Simulation summary

Task: estimate the r²SCAN with HSE06 band edges result for substitutional Al on the Ti site in copper titanium telluride (Cu2TiTe3) [#12] (in the growth that favours it most).
Answer: E_form at the VBM (q = 0) 0.72 eV and E_form at the VBM (q = -1) 0.73 eV

Q: What does r²SCAN with HSE06 band edges give for substitutional Sn on the In site in zinc indium gallium oxide (ZnInGaO4) [#63] (in the growth that favours it most)?
A: The E_form at the VBM (q = +1) is -2.59 eV and the E_form at the VBM (q = 0) is 0.13 eV.

Q: What does r²SCAN+rVV10 with HSE06 band edges give for substitutional Li on the Sr site in strontium yttrium aluminum telluride (Sr2YAlTe5) [#36] (site 4a at 0 0.12 0.36, in the growth that favours it most)?
A: The E_form at the VBM (q = +1) is 1.12 eV, the E_form at the VBM (q = 0) is 1.27 eV and the E_form at the VBM (q = -1) is 1.43 eV.

Task: estimate the r²SCAN with HSE06 band edges result for a P vacancy in CdSiP2 chalcopyrite (in the growth that favours it most) (remark: further charges may be stable).
Answer: E_form at the VBM (q = -3) 8.18 eV

Task: estimate the r²SCAN with HSE06 band edges result for a Zn vacancy in Zn2YLaAs2O2 [#99] (in the growth that favours it most) (remark: further charges may be stable).
Answer: E_form at the VBM (q = +2) 1.98 eV, E_form at the VBM (q = +1) 1.55 eV, E_form at the VBM (q = 0) 1.39 eV and E_form at the VBM (q = -2) 1.68 eV

Task: estimate the r²SCAN with HSE06 band edges result for Cl on O's site in Ga4SnO7 [Pmn21] (site 4b at 0.14 0.18 0.65, in the growth that favours it most).
Answer: E_form at the VBM (q = +1) -1.83 eV and E_form at the VBM (q = -1) 4.11 eV

Task: estimate the r²SCAN with HSE06 band edges result for H vacancy in Rb4Mg3H10 [Cmce] (site 8f at 0 0.24 0.36, in equilibrium with the phases into which the crystal would decompose).
Answer: E_form at the VBM (q = +1) -2.02 eV, E_form at the VBM (q = 0) 0.69 eV and E_form at the VBM (q = -1) 4.60 eV

Task: estimate the r²SCAN+rVV10 with HSE06 band edges result for substitutional F on the Te site in gold aluminum telluride (AuAlTe2) [#84] (in the growth that favours it most).
Answer: E_form at the VBM (q = +1) 0.31 eV and E_form at the VBM (q = -1) 3.04 eV

Q: What does r²SCAN+rVV10 with HSE06 band edges give for a Sn vacancy in chalcopyrite SnCdAs2 (in the growth that favours it most)?
A: The E_form at the VBM (q = +2) is 1.78 eV, the E_form at the VBM (q = +1) is 1.78 eV, the E_form at the VBM (q = 0) is 1.61 eV and the E_form at the VBM (q = -1) is 2.80 eV.

Q: What does r²SCAN with HSE06 band edges give for interstitial Ge in alpha-quartz GeO2 [P3121] (in the growth that favours it most) (remark: further charges may be stable)?
A: The E_form at the VBM (q = +4) is -6.88 eV, the E_form at the VBM (q = +3) is -5.20 eV, the E_form at the VBM (q = +2) is -4.14 eV and the E_form at the VBM (q = 0) is 3.40 eV.

Q: What does r²SCAN+rVV10 with HSE06 band edges give for substitutional Al on the Si site in SnMg2SiAs4 [#82] (in the growth that favours it most)?
A: The E_form at the VBM (q = +1) is 1.27 eV, the E_form at the VBM (q = 0) is 1.21 eV and the E_form at the VBM (q = -1) is 1.27 eV.

Q: What does r²SCAN with HSE06 band edges give for antisite Si on the S sublattice in HP3-SiS2 (in the growth that favours it most) (remark: further charges may be stable)?
A: The E_form at the VBM (q = +1) is 1.09 eV, the E_form at the VBM (q = 0) is 2.64 eV, the E_form at the VBM (q = -1) is 5.23 eV and the E_form at the VBM (q = -2) is 9.25 eV.